First-principles data

* Nb10Ge6S (P-31m, No. 162): r2SCAN mean Bader basin volume (Nb) 15.1 Å³, mean Bader basin volume (Ge) 18.6 Å³, mean Bader basin volume (S) 16.7 Å³
* Sr6Pt2In (Immm, No. 71): r2SCAN net spin moment (with spin-orbit coupling) 1.00 μB per formula unit
* Ir(110) [Fm-3m] on ZrAl3(001) [I4/mmm]: r²SCAN+rVV10 work of separation 5.79 J/m², shortest distance across 2.39 Å, contact potential 0.870 eV
* TiNb2Ga (P4/mmm): r2SCAN states at the Fermi level per eV per atom of its element (Ti 3d) 1.36, states at the Fermi level per eV per atom of its element (Nb 4d) 1.02, states at the Fermi level per eV per atom of its element (Ga 4s) 0.028, states at the Fermi level per eV per atom of its element (Ga 4p) 0.29
* zirconium tetrafluoride (Ccce, No. 68), nanosheet, 3L: rVV10 cleavage energy 0.29 J/m²
* YCo3Ni2 (P6/mmm, No. 191), (11-20)-oriented surface: r2SCAN work function 3.88 eV
* Nb2Pt3 (I4/mmm, No. 139): r2SCAN bulk modulus 244 GPa
* Mg2Ag (P-62m, No. 189): r2SCAN nearest neighbours (Mg–Ag) 2.79 Å
* YB3O6 (Ibam), interstitial H, in the growth that favours it most: r²SCAN with HSE06 band edges (remark: further charges may be stable) formation energy with Fermi level in mid gap 1.96 eV
* Nb5Ge3B (P63/mcm, No. 193): r2SCAN mean on site force constant (Nb) 217 N/m, mean on site force constant (Ge) 182 N/m, mean on site force constant (B) 181 N/m
* BaZnGa2Si (Imm2, No. 44), (1 1 2)-oriented surface, Si-terminated, with BaZnGa beneath: r2SCAN work function 3.69 eV
* MnPd8Al2 (C2/m, No. 12): r2SCAN log moment slope with log volume 0.26, hydrostatic bulk modulus 164 GPa
* Er2Rh3Si (R-3m): r2SCAN plasma energy (a) 3.5 eV, plasma energy (c) 6.0 eV
* Ni3Ag6InSb (Cm, No. 8): HSE06 density of states within about 0.4 eV of the Fermi level 0.315 states/eV per atom
* titanium orthosilicate (I41/a, No. 88): HSE06+BSE binding energy of the lowest direct exciton 0.630 eV, energy of the lowest bright exciton 3.591 eV, refractive index at 589 nm with excitons 2.396
* Cd4ZnS5 (R3m), S vacancy, site 3a at 0 0 0.45: HSE06 (remark: further charges may be stable) transition level above valence band (+2/0) 1.70 eV, transition level below conduction band (+2/0) 0.50 eV
* BaSrMn2O5 (P4/mmm, No. 123), absolute temperature 300 K: r²SCAN+U cubic forces at classical thermal displacements percent of harmonic 16, four phonon percent of heat carrying phonons scattering 5, tunnelling percent of conductivity 3
* CaLa3Fe (Pm-3m, No. 221): r2SCAN energy of formation 0.16 eV per atom
* TaNb5C3 (Cm, No. 8): HISS volume 13.7 Å³ per atom
* BaAgAu4In2 (R-3m, No. 166): r2SCAN volume 23.3 Å³ per atom
* melt-quenched amorphous HfSiO4, Ni_i: HSE06 (remark: this method missed its lab check; a learned potential made the glass; only 3 of 6 sites gave a value) standard deviation over sites of the vertical level above valence band (charge +3 to +2) 0.46 eV
* PaSi2 (P6/mmm, No. 191): r2SCAN field gradient Vzz (Si) -2.25 ×10²¹ V/m², field gradient's asymmetry (Si) 0.00
* Sc4MgRhGa2 (R-3m, No. 166): r2SCAN nearest neighbours (Sc–Rh) 2.65 Å, nearest neighbours (Sc–Ga) 2.80 Å, nearest neighbours (Sc–Mg) 3.01 Å
* Ag3SbCl8 (C222, No. 21): r²SCAN+rVV10 electrons per atom (filled shells, Ag 4d) 9.9, band centre from the valence band top (filled shells, Ag 4d) -2.18 eV, electrons per atom (filled shells, Sb 5s) 0.9, band centre from the valence band top (filled shells, Sb 5s) -9.83 eV, electrons per atom (filled shells, Sb 5p) 2.2, electrons per atom (filled shells, Cl 3p) 5.4
* Sc3Mg2Pd3 (Immm, No. 71): r2SCAN absorption of a small sphere in water (400 to 700 nm) 33 μm²/μm³, absorption of a small sphere in water (700 to 1350 nm) 4.9 μm²/μm³
* BeZnSn2As4 (I-4, No. 82): BEEF-vdW volume 24.9 Å³ per atom
* Mn3GeC (Pm-3m, No. 221): PBEsol+DMFT at 600 K with a fixed double counting, paramagnetic paramagnet's gap by DMFT 0.0 eV, largest instantaneous local moment along one axis by DMFT 3.03 μB, paramagnet's largest lasting local moment along one axis by DMFT 2.58 μB
* Rb2K4O (I4/mmm): r2SCAN density 1.36 g/cm³, energy above competing phases 22 meV/atom, cohesive energy 1.59 eV/atom, states at Fermi level 0.47 per eV per atom
* Sm2W3Si4 (P21/c, No. 14): r2SCAN shear modulus 104 GPa, Young's modulus 259 GPa
* MgTaPt2 (P4/mmm, No. 123), (1 1 0)-oriented surface, slab thickness = 12.1 Å: rev-vdW-DF2 theoretical band gap 0.00 eV
* zincblende GeSi (F-43m, No. 216), Pt_Ge: r²SCAN with HSE06 band edges unpaired electrons (charge +1) 1, unpaired electrons (charge 0) 0.00, unpaired electrons (charge -1) 1, unpaired electrons (charge -2) 0.00
* K2SiO2(NH2)2 (P21/c, No. 14): r2SCAN electrons per atom (filled shells, N 2p) 4.5, band centre from the valence band top (filled shells, N 2p) -3.74 eV, electrons per atom (filled shells, H 1s) 0.4, band centre from the valence band top (filled shells, H 1s) -6.15 eV